CaBiO3 [R3, rhombohedral]; r²SCAN (remark: signs depend on the cell's orientation); second-order NLO tensor element d22 13.0 pm/V; second-order NLO tensor element d33 -8.79 pm/V; second-order NLO tensor element d11 -2.06 pm/V; second-order NLO tensor element d31 -1.66 pm/V